HSE run on Rb2WOCl5 in I4mm finished: cell volume V (18 atoms) = 509.9 Å³
r²SCAN run on As4Te3 in R-3m finished: cell volume V (hexagonal axes, 21 atoms) = 560.0 Å³
r²SCAN run on Ag₄Pt₂Cu₃ in Fmm2 finished: cell volume V (Z = 4) = 539.9 Å³
GGA-PBEsol run on PbHfTa2Se8 in Cm finished: cell volume V (24 atoms) = 671.5 Å³, volume per atom = 27.98 Å³
GGA-PBEsol run on ZnAuSr in P6̄m2 finished: cell volume V (3 atoms) = 72.75 Å³
PET-OMAD-S (machine-learned potential) run on MgBaO₂ in Cmcm finished: cell volume V = 248.9 Å³, number of atoms in the cell = 16
r²SCAN run on Ti3Ru2Au in P4/mmm finished: cell volume V = 91.91 Å³, number of formula units Z = 1
TPSS run on Sn₂BO₃Br in P321 finished: cell volume V = 137.8 Å³, number of atoms in the cell = 7